DFT results

According to DFT (r2SCAN), IrCaAs (space group #63) has a 5d-projected electron count per Ir site in the occupied bands of 8.2, a DOS-weighted average of E − EF over occupied Ir 5d states of -2.91 eV, a 4s-projected electron count per As site in the occupied bands of 1.7, a DOS-weighted average of E − EF over occupied As 4s states of -12.13 eV, a 4p-projected electron count per As site in the occupied bands of 4.0 and a DOS-weighted average of E − EF over occupied As 4p states of -4.27 eV.
According to r2SCAN+U, NiSnO3 (space group R3c) has a 2p-projected electron count per O site in the occupied bands of 5.1 and an O 2p-band center vs. VBM (occupied states) of -2.91 eV.
At the DFT (r2SCAN) level, Gd2Co2Al (space group Immm) shows a 5d-projected electron count per Gd site in the occupied bands of 2.3, a DOS-weighted average of E − EF over occupied Gd 5d states of -1.98 eV, a 4f-projected electron count per Gd site in the occupied bands of 7.0, a DOS-weighted average of E − EF over occupied Gd 4f states of -4.95 eV, a 3d-projected electron count per Co site in the occupied bands of 7.9 and a DOS-weighted average of E − EF over occupied Co 3d states of -1.92 eV.
At the r2SCAN+rVV10 level, VNbSe5 (space group #11) shows a 4d-projected electron count per Nb site in the occupied bands of 4.0, a 3d-projected electron count per V site in the occupied bands of 3.8, a DOS-weighted average of E − EF over occupied V 3d states of -2.14 eV, a 4p-projected electron count per Se site in the occupied bands of 4.3 and a DOS-weighted average of E − EF over occupied Se 4p states of -3.60 eV.
At the r2SCAN+rVV10 level, Bi2MnEr6 (space group #189) shows a 5d-projected electron count per Er site in the occupied bands of 2.1, a DOS-weighted average of E − EF over occupied Er 5d states of -1.84 eV, a 3d-projected electron count per Mn site in the occupied bands of 5.5, a DOS-weighted average of E − EF over occupied Mn 3d states of -2.99 eV, a 6s-projected electron count per Bi site in the occupied bands of 1.6 and a DOS-weighted average of E − EF over occupied Bi 6s states of -11.67 eV.
At the r2SCAN+rVV10 level, Y4In3Te8 (space group C2/m) shows a 5p-projected electron count per Te site in the occupied bands of 4.5 and a DOS-weighted average of E − EF over occupied Te 5p states of -3.16 eV.
According to DFT (r2SCAN), YSc2CBi (space group P4/mmm) has a 4d-projected electron count per Y site in the occupied bands of 2.2, a 3d-projected electron count per Sc site in the occupied bands of 1.8, a DOS-weighted average of E − EF over occupied Sc 3d states of -2.29 eV, a 2p-projected electron count per C site in the occupied bands of 3.5, a DOS-weighted average of E − EF over occupied C 2p states of -2.95 eV and a 6s-projected electron count per Bi site in the occupied bands of 1.6.
According to DFT (r2SCAN), Sn2BaGe2 (space group #139) has a 5p-projected electron count per Ba site in the occupied bands of 6.0, a DOS-weighted average of E − EF over occupied Ba 5p states of -14.47 eV, a 5s-projected electron count per Sn site in the occupied bands of 1.6, a DOS-weighted average of E − EF over occupied Sn 5s states of -6.98 eV, a 5p-projected electron count per Sn site in the occupied bands of 2.6 and a DOS-weighted average of E − EF over occupied Sn 5p states of -3.32 eV.
According to DFT (r2SCAN), V3Ag2PoS6 (space group #189) has a 4d-projected electron count per Ag site in the occupied bands of 9.8, an Ag 4d-band center vs. VBM (occupied states) of -4.05 eV, a 3d-projected electron count per V site in the occupied bands of 3.9, a V 3d-band center vs. VBM (occupied states) of -2.47 eV, a 6p-projected electron count per Po site in the occupied bands of 4.1 and a Po 6p-band center vs. VBM (occupied states) of -2.80 eV.
At the DFT (r2SCAN) level, Sc4TaRh5 (space group P4/mmm) shows a 3d-projected electron count per Sc site in the occupied bands of 1.8, a DOS-weighted average of E − EF over occupied Sc 3d states of -2.75 eV, a 5d-projected electron count per Ta site in the occupied bands of 3.8, a DOS-weighted average of E − EF over occupied Ta 5d states of -3.49 eV, a 4d-projected electron count per Rh site in the occupied bands of 8.4 and a DOS-weighted average of E − EF over occupied Rh 4d states of -3.13 eV.
At the DFT (r2SCAN) level, Zn5Au12Sr2 (space group #166) shows a 5d-projected electron count per Au site in the occupied bands of 9.8, a DOS-weighted average of E − EF over occupied Au 5d states of -4.68 eV, a 3d-projected electron count per Zn site in the occupied bands of 10 and a DOS-weighted average of E − EF over occupied Zn 3d states of -7.73 eV.
At the r2SCAN+rVV10 level, C8H26O4Pt2 (space group P-1) shows a 2p-projected electron count per O site in the occupied bands of 4.8 and an O 2p-band center vs. VBM (occupied states) of -3.98 eV.
At the DFT (r2SCAN) level, La2YbNiPt2Pb3 (space group Amm2) shows a 6s-projected electron count per Pb site in the occupied bands of 1.5, a DOS-weighted average of E − EF over occupied Pb 6s states of -8.84 eV, a 6p-projected electron count per Pb site in the occupied bands of 2.7 and a DOS-weighted average of E − EF over occupied Pb 6p states of -2.61 eV.
At the DFT (r2SCAN) level, SnPd6Mg (space group #123) shows a 4d-projected electron count per Pd site in the occupied bands of 9.4, a DOS-weighted average of E − EF over occupied Pd 4d states of -2.58 eV, a 5s-projected electron count per Sn site in the occupied bands of 1.4, a DOS-weighted average of E − EF over occupied Sn 5s states of -7.54 eV, a 5p-projected electron count per Sn site in the occupied bands of 2.4 and a DOS-weighted average of E − EF over occupied Sn 5p states of -4.23 eV.
According to DFT (r2SCAN), Co2AsTe (space group P-6m2) has a 3d-projected electron count per Co site in the occupied bands of 7.8, a DOS-weighted average of E − EF over occupied Co 3d states of -2.23 eV, a 4s-projected electron count per As site in the occupied bands of 1.8, a DOS-weighted average of E − EF over occupied As 4s states of -11.35 eV, a 4p-projected electron count per As site in the occupied bands of 3.7 and a DOS-weighted average of E − EF over occupied As 4p states of -3.92 eV.
According to DFT (r2SCAN), BaNi9P5 (space group P63/mmc) has a 5p-projected electron count per Ba site in the occupied bands of 6.0, a DOS-weighted average of E − EF over occupied Ba 5p states of -13.12 eV, a 3d-projected electron count per Ni site in the occupied bands of 8.9, a DOS-weighted average of E − EF over occupied Ni 3d states of -2.39 eV, a 3p-projected electron count per P site in the occupied bands of 3.9 and a DOS-weighted average of E − EF over occupied P 3p states of -5.07 eV.
At the r2SCAN+U level, Ra2Cr2Ti4O13 (space group C2/m) shows a 3d-projected electron count per Cr site in the occupied bands of 4.1, a Cr 3d-band center vs. VBM (occupied states) of -2.19 eV, a 3d-projected electron count per Ti site in the occupied bands of 2.0, a Ti 3d-band center vs. VBM (occupied states) of -3.68 eV, a 2p-projected electron count per O site in the occupied bands of 5.0 and an O 2p-band center vs. VBM (occupied states) of -3.04 eV.
According to DFT (r2SCAN), Zr4PdZn3 (space group P4/mmm) has a 4d-projected electron count per Zr site in the occupied bands of 3.4, a DOS-weighted average of E − EF over occupied Zr 4d states of -1.96 eV, a 4d-projected electron count per Pd site in the occupied bands of 9.2, a DOS-weighted average of E − EF over occupied Pd 4d states of -3.86 eV, a 3d-projected electron count per Zn site in the occupied bands of 9.9 and a DOS-weighted average of E − EF over occupied Zn 3d states of -7.41 eV.
According to r2SCAN+rVV10, BiPbLiBr6 (space group #163) has a 6s-projected electron count per Pb site in the occupied bands of 2.0, a Pb 6s-band center vs. VBM (occupied states) of -6.71 eV, a 6p-projected electron count per Pb site in the occupied bands of 1.3, a 6s-projected electron count per Bi site in the occupied bands of 2.0, a Bi 6s-band center vs. VBM (occupied states) of -9.70 eV and a 6p-projected electron count per Bi site in the occupied bands of 2.0.
At the DFT (r2SCAN) level, Ga3ZnY2 (space group #69) shows a 4p-projected electron count per Ga site in the occupied bands of 2.5 and a DOS-weighted average of E − EF over occupied Ga 4p states of -2.73 eV.
At the DFT (r2SCAN) level, LaFe6Ga6 (space group Immm) shows a 4s-projected electron count per Ga site in the occupied bands of 1.2, a DOS-weighted average of E − EF over occupied Ga 4s states of -6.45 eV, a 4p-projected electron count per Ga site in the occupied bands of 2.3 and a DOS-weighted average of E − EF over occupied Ga 4p states of -3.47 eV.
At the DFT (r2SCAN) level, GaZn3Rh2Ca2 (space group #8) shows a 4p-projected electron count per Ga site in the occupied bands of 2.7 and a DOS-weighted average of E − EF over occupied Ga 4p states of -2.84 eV.
At the DFT (r2SCAN) level, Ni5Lu (space group #191) shows a 5d-projected electron count per Lu site in the occupied bands of 2.3, a DOS-weighted average of E − EF over occupied Lu 5d states of -2.97 eV, a 4f-projected electron count per Lu site in the occupied bands of 14, a DOS-weighted average of E − EF over occupied Lu 4f states of -4.51 eV, a 3d-projected electron count per Ni site in the occupied bands of 8.8 and a DOS-weighted average of E − EF over occupied Ni 3d states of -2.03 eV.
At the DFT (r2SCAN) level, CaPtGeSi (space group Cmcm) shows a 3p-projected electron count per Si site in the occupied bands of 3.0 and a DOS-weighted average of E − EF over occupied Si 3p states of -4.17 eV.